Calculated properties

beta-calcium digermanide
functional: DFT-r2SCAN
plasmonic quality factor −ε_1/ε_2 at 633 nm: 0.00
633 nm reflectivity: 45 %
luminous transmittance in daylight (10 nm film): 21 %
absolute reflectance anisotropy between polarizations at 633 nm: 3 points

SrSbSeF in C2/m
functional: DFT-r2SCAN
plasmonic quality factor −ε_1/ε_2 at 633 nm: 0.52
633 nm reflectivity: 54 %
luminous transmittance in daylight (10 nm film): 78 %

MgRu6P4 in P-6m2
functional: r2SCAN+rVV10
plasmonic quality factor −ε_1/ε_2 at 633 nm: 0.00
633 nm reflectivity: 53 %